Calculated properties

At the DFT (r2SCAN) level, rhombohedral B1 La1 Pd6 (space group R-3m) shows a V/N of 17 A^3/atom.